1. C2H8FN4O4P (Cc): r2SCAN+rVV10 shifted to the HSE06 gap direct optical absorption onset E_onset at 1 μm⁻¹ 6.63 eV, computed absorption onset relative to the band gap 0.00 eV, direct optical absorption onset E_onset at 10 μm⁻¹ 6.64 eV, absorption coefficient at 589 nm from direct transitions 0.00 per μm, ideal solar conversion efficiency of a 0.5 micron thick PV cell without phonon-assisted absorption 0.0 %
2. Zr6BBi2 (P-62m): r²SCAN formation enthalpy -0.48 eV atom⁻¹
3. W3MoSe8 (P-6m2), electrons: r2SCAN with spin–orbit coupling (remark: The undoped crystal's own electrons and holes change the coefficient by 10 μV/K or more up to 10¹⁸ per cm³ at 900 K, and the second set's often at heavier doping and lower temperature too. Those values hang on the gap, and on giving electrons and holes the same relaxation time. r2SCAN usually makes a gap too narrow. HSE06 gives these bands a gap of 1.30 eV) S (300 K, doping 1e+18 cm⁻³) -583 uV/K, S (300 K, doping 1e+19 cm⁻³) -387 uV/K, S (300 K, doping 1e+20 cm⁻³) -201 uV/K, S (300 K, doping 1e+21 cm⁻³) -54 uV/K
4. Ba2Pt2In(010) (C2/c), film thickness 6.2 Å: HSE (remark: doubtful: it includes the strain energy of another functional's geometry) surface formation energy 0.69 J/m2
5. Mg3Hf2ZrN6 (C2/m): r²SCAN highest polar longitudinal optical phonon frequency 676 cm-1
6. UNi2Al3 (P6/mmm): r²SCAN (remark: not the ground state) average DOS within approximately ±0.2 eV of the Fermi level 0.680 states/eV per atom, DOS spin polarization near EF 41.69 %, max. atomic spin moment ms 2.264 Bohr magnetons
7. Sr0.5Pb0.5ZrO3/SrZrO3 on Ba0.5Sr0.5HfO3(001): a dielectric-dependent hybrid with spin–orbit coupling (remark: this method failed a lab check: barrier for electrons) conduction band lineup (SrZrO3 measured from Sr0.5Pb0.5ZrO3) 0.362 eV
8. CaLaFeO4 (C222_1): r2SCAN+U net spin moment 0.00 μB per atom
9. wurtz-kesterite Cu2ZnSiS4: r²SCAN (remark: without LO-TO splitting) highest optical phonon frequency at Γ 511 cm-1
10. Ag8Cu (C2/m), +4.5% biaxial strain in the (100) plane, other dimensions held: SG4 average DOS within approximately ±0.2 eV of the Fermi level 0.277 states/eV per atom
11. LaY2Al3 (P4/mmm): r²SCAN ωp 3.10 eV, rms Fermi velocity ⟨v_F²⟩^(1/2) 4.78 ×10⁵ m/s, bulk resistivity × electron mean free path 26.4 ×10⁻¹⁶ Ω m², minimum plasma energy ħω_p 2.40 eV, plasma frequency along the direction where it is highest 3.40 eV, product of bulk resistivity and mean free path (ρ0λ) along the optimal axis 22.6 ×10⁻¹⁶ Ω m²
12. Zn8Se3Te5 (P3m1): GGA-PBEsol electron effective mass 0.09 m_0
13. InGeTe3 (P21/m): r2SCAN+rVV10 mean atomic volume 30.9 Å3/atom
14. YPd2Al5 (Immm): r²SCAN ρλ along the worst axis 17.9 ×10⁻¹⁶ Ω m²
15. Zr6AlC (R-3), using the Zr6AlO cell parameters: GGA-PBEsol average DOS within approximately ±0.2 eV of the Fermi level 0.987 states/eV per atom
16. Lu4Zr3O12 (P1), point defect Lu_i: r2SCAN with HSE06 band edges (remark: further charges may be stable) zero-phonon line (ZPL) for hole capture at q = +2 4.33 eV, Franck–Condon relaxation energy on hole trapping by the +2 charge state 0.93 eV, mean energy of the phonons coupled to hole capture by a centre of charge +2 63 meV, Huang–Rhys factor (lower bound) for hole capture in the +2 charge state 14.8, classical barrier height Eb for nonradiative h⁺ capture at q = +2 3.08 eV, vertical emission energy for radiative hole capture by the +2 state 3.39 eV
17. TlMgScCl6 (P312): GGA-PBEsol lowest optical phonon frequency at Γ (imaginary shown as negative) 38.06 cm-1, orientationally averaged electronic relative permittivity εr,∞ 3.323, n∞ (orientational average) 1.823, double refraction (ne − no) -0.004
18. VRu2Zn (Cmcm): r²SCAN average partial charge on vanadium by Bader partitioning 1.18 e, average partial charge on ruthenium by Bader partitioning -0.72 e, average partial charge on zinc by Bader partitioning 0.25 e
19. CoZr2S4 (Cm): r²SCAN average partial charge on cobalt by Bader partitioning 0.49 e, average partial charge on zirconium by Bader partitioning 2.03 e, average partial charge on sulfur by Bader partitioning -1.14 e
20. MgZrIn (P6_3/mmc): r²SCAN formation enthalpy -0.29 eV atom⁻¹
21. YNi3Ga2 (P6/mmm): r²SCAN Y root mean square displacement (1D RMSD) at 298 K 0.097 angstrom, Ni root mean square displacement (1D RMSD) at 298 K 0.078 angstrom, Ga root mean square displacement (1D RMSD) at 298 K 0.081 angstrom
22. BaSrPtZn (R3m), point defect Mg_Sr, 1-in-7 replacement: GGA-PBEsol average DOS within approximately ±0.4 eV of the Fermi level 0.698 states/eV per atom
23. Sr2Pd5Cu2Sb (P4/mbm): r²SCAN ρλ along the worst axis 45.2 ×10⁻¹⁶ Ω m²
24. Y2ZnIn2 (Amm2): r²SCAN net spin moment 0.11 μB per atom